DFT results

1. FeCoP4 (P2/m): r²SCAN (remark: the magnetic order is undecided) magnetic moment 1.00 μB/formula unit
2. ScRhSi (Pnma): r2SCAN+rVV10 total spin moment 0.00 μB/formula unit
3. tetragonal Nb₂MoCo (P4/mmm, No. 123): HSE magnetic moment per formula unit 1.42 μB
4. cubic Sr₂₇O₂₆ (Fm-3m, No. 225): HSE magnetic moment per formula unit 0.00 μB
5. ZnPSe2S (C2/m): HSE magnetic moment 0.00 μB/formula unit
6. RbTaB2O6 (Pmn21): HSE06+D3 net moment 0.00 μB/formula unit
7. NiCr3C4 (Pmmm): GGA-PBEsol (remark: another spin order may be lower) total spin moment per formula unit 3.72 μB
8. tetragonal CdV₂F₁₂ (I-42d, No. 122): PBE+U net moment per formula unit 0.00 μB
9. monoclinic Sc₂OsSi₂ (C2/m, No. 12): r²SCAN magnetic moment 0.00 μB per formula unit
10. tetragonal NiInC (P4₂/mmc, No. 131): r²SCAN total spin moment per formula unit 0.00 μB
11. monoclinic TaNbPt₄ (C2/m, No. 12): r²SCAN magnetic moment per formula unit 0.00 μB
12. tetragonal FeCd₃In₈Sn₄As₁₆ (I-4m2, No. 119): r2SCAN+rVV10 total magnetic moment 0.00 μB per formula unit